DFT results

- NiAuSn$_{4}$ in P4/mmm, no. 123: r2SCAN first-neighbor distance r(Ni–Sn) 2.74 Å, first-neighbor distance r(Au–Sn) 2.88 Å
- La$_{2}$ScPt$_{3}$Sn$_{4}$ in P$\bar{4}$m2, no. 115: r2SCAN first-neighbor distance r(Pt–Sn) 2.65 Å, first-neighbor distance r(Sc–Sn) 2.83 Å, first-neighbor distance r(La–Sn) 3.42 Å
- Ru$_{3}$Ge$_{7}$ in Im$\bar{3}$m, no. 229: r2SCAN first-neighbor distance r(Ru–Ge) 2.53 Å
- YMg$_{2}$Rh$_{4}$Sn in R$\bar{3}$m, no. 166: r2SCAN first-neighbor distance r(Rh–Sn) 2.66 Å, first-neighbor distance r(Mg–Rh) 2.68 Å, first-neighbor distance r(Y–Rh) 2.81 Å
- Y11Co4Al9 in Cmmm: r2SCAN first-neighbor distance r(Y–Co) 2.70 Å, first-neighbor distance r(Co–Al) 2.75 Å, first-neighbor distance r(Y–Al) 3.06 Å
- Y$_{4}$MgAu in F$\bar{4}$3m, no. 216: r2SCAN first-neighbor distance r(Y–Au) 2.92 Å, shortest Mg–Mg bond length 3.15 Å, first-neighbor distance r(Y–Mg) 3.39 Å
- Sr$_{3}$Ge$_{2}$As$_{4}$ in P2$_{1}$/c, no. 14: r2SCAN+rVV10 first-neighbor distance r(Ge–As) 2.41 Å, first-neighbor distance r(Sr–As) 3.10 Å
- C$_{5}$H$_{8}$FNO$_{2}$ in P2$_{1}$2$_{1}$2$_{1}$, no. 19: r2SCAN+rVV10 first-neighbor distance r(H–N) 1.04 Å, first-neighbor distance r(C–H) 1.09 Å, first-neighbor distance r(C–O) 1.24 Å, first-neighbor distance r(C–F) 1.43 Å